DFT results

Formula, Symmetry, Case, expt., Theory, Remark, Result
niobium chromium carbide (NbCr₂C₂), #166, -, -, DFT-r2SCAN, -, elastic shear modulus 54 GPa; elastic modulus 144 GPa
La2Ru2CPb2, C2/m, at 1 GPa, -, DFT-PBEsol, -, mean atomic volume 22.0 A^3/atom
thallium manganese chromium sulfide (Tl₂Mn₂CrS₆), #12, -, -, DFT-r2SCAN, -, ΔHf -0.79 eV/atom
Ga₄Al₂As₅Sb, #156, -, -, r2SCAN+rVV10, doubtful: it includes the strain energy of another functional's geometry, ΔHf -0.39 eV/atom
niobium palladium carbide (Nb₃PdC), #63, -, -, DFT-r2SCAN, -, Vzz(Pd) -8.83 ×10²¹ V/m²; ηQ(Pd) 0.87; Pd quadrupolar coupling magnitude 141 MHz; highest nuclear quadrupole resonance frequency of palladium 38.0 MHz; Vzz(C) 0.34 ×10²¹ V/m²; ηQ(C) 0.21
Ni₃CuAl₄ intermetallic, #123, -, -, DFT-PBEsol, -, mean atomic volume 12.0 A^3/atom
Cu₇Au₃Ga₄ intermetallic, #12, -, -, DFT-r2SCAN, -, interband contribution to ε2 at 3 eV 11; interband contribution to ε2 at 5 eV 6.3
PbSc2Se4, Pnma, -, -, r2SCAN+rVV10, -, CB to CB+1 separation ΔE at the CBM k-point 0.00 eV; minimum energy spacing between the highest and second-highest valence bands near the band edge 0.00 eV; minimum eigenvalue of the hole effective-mass tensor 0.61 m_e; hole effective mass in the heaviest direction 1.84 m_e; magnitude of the exchange splitting of the valence band edge 0.00 eV; energy separation between the highest and second-highest valence bands at the VBM k-point 0.17 eV
γ-silicon nitride, -, "Sb on the Si site (Sb_Si) (4-fold site), doped with 16.7% antimony", "undoped Si3N4 (γ, spinel, Fd-3m): band gap 5.05 eV", GFN1-xTB (tight binding), doubtful, calculated widest band gap in the vicinity of the Fermi level 1.722 eV
CoSn₂(101)/In₄Sn₃O₁₂(011̄) interface, -, -, -, r2SCAN+rVV10, this method failed a lab check: work of separation, ideal work of separation 1.11 J/m2
strontium nitride iodide (Sr₂NI), #166, -, -, r2SCAN+rVV10, -, ΔHf -1.35 eV/atom
Ba₂PdPt₄Sn₃ intermetallic, #115, -, -, DFT-r2SCAN, -, ΔHf -0.75 eV/atom
Pd₃Pt₄ intermetallic, #71, -, -, DFT-r2SCAN, -, net magnetic moment μ 0.38 μB/atom
chalcopyrite silver gallium sulfide, -, uniaxially strained by -1.5% along [001], -, WC, -, E_strain 0.428 meV per atom; tension-positive uniaxial stress -0.417 GPa
barium neodymium cobalt oxide (Ba₂Nd₂Co₄O₁₁), #10, -, -, r2SCAN+U, -, net magnetic moment excluding 4f moments 0.00 μB per formula unit
antiperovskite Sr3SnO, Pm-3m, electrons, -, HSE06 + spin-orbit coupling, -, "S (300 K, doping 1e+18 cm⁻³) -75 uV/K; S (300 K, doping 1e+19 cm⁻³) -98 uV/K; S (300 K, doping 1e+20 cm⁻³) -46 uV/K"
Sr₃Mg₂Au₃Sn intermetallic, #38, "(010)-oriented surface, 13.5 Å thin film", -, vdW-DF2, -, vacuum work function 2.10 eV
AlInP₂(112) [zincblende (110)]/SrCN₂(011̄2) interface, -, -, -, r2SCAN+rVV10, -, ideal work of separation 1.16 J/m2; shortest nearest-neighbour distance across the interface 2.00 Å; dipole-induced potential shift at the interface 2.80 eV
cadmium tin zinc telluride (CdSnZn₂Te₄), #82, -, -, DFT-HSE06, -, mean atomic volume 34.4 A^3/atom
Ni5ZnGa2, Cmmm, -, -, DFT-r2SCAN, -, bulk elastic modulus 188 GPa
ReB4, P63/mmc, -, -, DFT-HSE06, -, orientation-averaged shear modulus G 255 GPa; Young's modulus (isotropic average) 610 GPa; effective isotropic Poisson ratio 0.197; c11 628 GPa; c12 135 GPa; c13 121 GPa
half-Heusler MnNiSb, F-43m, -, -, DFT-r2SCAN, -, root-mean-square displacement of Mn along one axis at 298 K 0.081 Å; root-mean-square displacement of Ni along one axis at 298 K 0.075 Å; root-mean-square displacement of Sb along one axis at 298 K 0.070 Å
RuIr₂ intermetallic, #71, -, -, DFT-r2SCAN, -, mean interband ε″ (800–2500 nm) 54
cubic cobalt(II) oxide, #225, -, "ordered moment 3.8 μB (rock salt, for Co)", BEEF-vdW, -, Co spin magnetic moment ms 2.42 μ_B